C11H12N2O (P2_1, No. 4) | r²SCAN+rVV10 | effective hole mass parallel to b: 9.1 m₀ | mh at 5° to [001]: 14 m₀ | effective mass of holes at 5° to the bc-plane normal: 48 m₀
GaTiSc (P4/nmm, No. 129) | DFT (r2SCAN) | Drude plasma frequency: 3.11 eV | Fermi velocity vF (rms): 3.46 ×10⁵ m/s | λ × ρ0: 18.5 ×10⁻¹⁶ Ω m² | smallest intraband plasma frequency: 1.69 eV | Drude plasma energy (maximum over directions): 3.61 eV | figure of merit ρλ along the optimal transport axis: 14.1 ×10⁻¹⁶ Ω m²